Within r2SCAN+U, triclinic Cu3Mo2O8(OH)2 [P-1] (remark: the magnetic order is undecided) is found to have a magnetization M of 0.18 μB/atom.